Computed values

| crystal | symmetry | theory | result |
|---|---|---|---|
| CaFe2O4-type MgAl2O4 | - | r²SCAN | rms displacement along one axis at 298 K (Mg) 0.079 Å; rms displacement along one axis at 298 K (Al) 0.055 Å; rms displacement along one axis at 298 K (O) 0.062 Å |
| Co2FeSi | Fm-3m, #225 | r²SCAN | rms displacement along one axis at 298 K (Co) 0.057 Å; rms displacement along one axis at 298 K (Fe) 0.057 Å; rms displacement along one axis at 298 K (Si) 0.062 Å |
| Y3Au3Sb4 | I-43d | r²SCAN | rms displacement along one axis at 298 K (Y) 0.096 Å; rms displacement along one axis at 298 K (Au) 0.096 Å; rms displacement along one axis at 298 K (Sb) 0.085 Å |
| RbY(SeO3)2 | Pnma | r²SCAN | rms displacement along one axis at 298 K (Rb) 0.134 Å; rms displacement along one axis at 298 K (Y) 0.103 Å; rms displacement along one axis at 298 K (Se) 0.117 Å; rms displacement along one axis at 298 K (O) 0.141 Å |